When Lu2Pt (space group Pnma) is calculated with r²SCAN, the energy above hull is 0.0 meV/atom, the cohesive energy is 5.83 eV/atom, the states at Fermi level is 0.80 per eV per atom, the unenhanced Sommerfeld coefficient is 5.61 mJ/(mol K²), the density is 13.06 g/cm³ and the formation energy with spin-orbit coupling is -1.052 eV/atom. We ran r²SCAN on YPt6Sb (space group P4/mmm) and found that its energy above hull is 67 meV/atom, its cohesive energy is 5.71 eV/atom, its states at Fermi level is 0.36 per eV per atom, its unenhanced Sommerfeld coefficient is 6.88 mJ/(mol K²), its density is 16.98 g/cm³ and its formation energy with spin-orbit coupling is -0.573 eV/atom. We ran r2SCAN+rVV10 on BaPaAs2 (space group R-3m) and found that its energy above hull is 1 meV/atom, its cohesive energy is 5.13 eV/atom, its states at Fermi level is 0.66 per eV per atom, its unenhanced Sommerfeld coefficient is 6.24 mJ/(mol K²), its density is 7.16 g/cm³ and its formation energy with spin-orbit coupling is -1.343 eV/atom. We ran r²SCAN on Ba6MgZn5 (space group Cmmm) and found that its energy above hull is 42 meV/atom, its cohesive energy is 1.91 eV/atom, its states at Fermi level is 0.74 per eV per atom, its unenhanced Sommerfeld coefficient is 20.9 mJ/(mol K²) and its density is 4.63 g/cm³. We ran r2SCAN+rVV10 on Ag2PdAuCl8 (space group P-1) and found that its energy above hull is 33 meV/atom, its cohesive energy is 2.68 eV/atom, its states at Fermi level is 0.41 per eV per atom, its unenhanced Sommerfeld coefficient is 11.6 mJ/(mol K²), its density is 4.74 g/cm³ and its formation energy with spin-orbit coupling is -0.598 eV/atom. When V6WMo (space group Amm2) is calculated with r²SCAN, the energy above hull is 8 meV/atom, the cohesive energy is 5.26 eV/atom, the states at Fermi level is 1.10 per eV per atom, the unenhanced Sommerfeld coefficient is 20.64 mJ/(mol K²), the density is 8.73 g/cm³ and the formation energy with spin-orbit coupling is -0.058 eV/atom. When MnCoPt2 (space group P4/mmm) is calculated with r²SCAN, the energy above hull is 36 meV/atom, the cohesive energy is 5.26 eV/atom, the states at Fermi level is 0.38 per eV per atom, the unenhanced Sommerfeld coefficient is 3.56 mJ/(mol K²), the density is 14.85 g/cm³ and the formation energy with spin-orbit coupling is -0.412 eV/atom. When V2Fe3Pt4 (space group C2/m) is calculated with r²SCAN, the energy above hull is 41 meV/atom, the cohesive energy is 5.57 eV/atom, the states at Fermi level is 0.51 per eV per atom, the unenhanced Sommerfeld coefficient is 10.89 mJ/(mol K²), the density is 13.89 g/cm³ and the formation energy with spin-orbit coupling is -0.442 eV/atom.